PET-OMat-S (machine-learned potential) run on Pt3Cu2In (Cmmm) finished: unit cell volume = 362.5 Å³, number of formula units Z = 4
GGA-PBEsol run on Sr2Zn3NiSi4N2 (C222) finished: unit cell volume (24 atoms) = 383.2 Å³
r²SCAN run on Y4GaN3 (P6_3/mmc) finished: unit cell volume (Z = 2) = 275.0 Å³
r²SCAN run on BaMg9Au2 (I4_1/amd) finished: unit cell volume = 1116 Å³, number of atoms in the cell = 48
r²SCAN+rVV10 run on La2ZnNiS5 (Pnma) finished: unit cell volume (Z = 4) = 739.1 Å³
PW91 run on NbP (P-6m2) finished: unit cell volume (2 atoms) = 32.34 Å³
r²SCAN run on Cu2AlO2 (P-3m1) finished: unit cell volume (5 atoms) = 51.75 Å³, volume per atom = 10.35 Å³
TM run on LiVPtHg (F-43m) finished: unit cell volume (Z = 4) = 239.9 Å³
PET-OMAD-S (machine-learned potential) run on Nb2MoO6 (P-31c) finished: unit cell volume (18 atoms) = 201.3 Å³
r²SCAN run on Tl2Zn3Se4 (Ibam) finished: unit cell volume = 923.4 Å³, number of formula units Z = 4
PET-OMat-S (machine-learned potential) run on Zr2AuAg (P4/mmm) finished: unit cell volume (Z = 1) = 79.71 Å³, volume per atom = 19.93 Å³
GGA-PBE run on TaNiSi4 (R-3m) finished: unit cell volume (hexagonal axes) = 270.6 Å³, number of formula units Z = 3
GGA-PBEsol run on Na6S2O8FCl (Fm-3m) finished: unit cell volume (Z = 4) = 1023 Å³, volume per atom = 14.21 Å³
r²SCAN run on VOCl (vanadium(III) oxide chloride) (Pmmn) finished: unit cell volume = 101.9 Å³, number of atoms in the cell = 6, volume per atom = 16.99 Å³
r²SCAN run on Pd2HfGa (Fm-3m) finished: unit cell volume (16 atoms) = 258.4 Å³
WC run on LiSrP (Pnma) finished: unit cell volume = 254.6 Å³, number of atoms in the cell = 12, volume per atom = 21.22 Å³
SevenNet-l3i5 (machine-learned potential) run on HfZr2NbSe8 (Pmm2) finished: unit cell volume (Z = 1) = 285.8 Å³
WC run on dhcp Al (P63/mmc) finished: unit cell volume (4 atoms) = 65.67 Å³, volume per atom = 16.42 Å³
r²SCAN+rVV10 run on Al7SbSi16O42(O2)3 (P1) finished: unit cell volume = 861.1 Å³, number of formula units Z = 1, volume per atom = 11.96 Å³
PET-OMat-S (machine-learned potential) run on CsRhS2 (R-3m) finished: unit cell volume (hexagonal axes, Z = 3) = 273.5 Å³
r²SCAN+rVV10 run on C5H17N2NaO11P2 (P-1) finished: unit cell volume = 654.4 Å³, number of formula units Z = 2
rVV10 run on ZrS2 (zirconium(IV) sulfide) (R-3m) finished: unit cell volume (hexagonal axes) = 628.0 Å³, number of atoms in the cell = 27
PET-MAD-S 1.6+D3(BJ) (machine-learned potential) run on Ga3AlB2N6 (Cm) finished: unit cell volume = 306.1 Å³, number of formula units Z = 2
r²SCAN run on epsilon-dititanium nitride (P4_2/mnm) finished: unit cell volume (Z = 2) = 73.61 Å³